formula  symmetry  system  functional  result
Au5Sn with Zn on 2 of 4 Sn sites  -  -  DFT (r2SCAN)  reaction volume change ΔV/V0 (elements → compound) -2.23 %; formation enthalpy ΔHf -0.0496 eV/atom; formation energy relative to competing phases 0.033 eV/atom
La1 Pd2 Y1  Fm-3m  lattice parameters set to LaYAg2 values  PBEsol+DMFT  coefficient of the T-linear term in the electronic heat capacity 6.948 mJ/(mol K²)